First-principles data

C20H12CuN2O4 (P21/c) by r²SCAN+rVV10 => C 2p orbital occupancy per atom 2.7, occupied C 2p band center relative to the valence band maximum -5.47 eV, O 2p orbital occupancy per atom 4.7, occupied O 2p band center relative to the valence band maximum -3.60 eV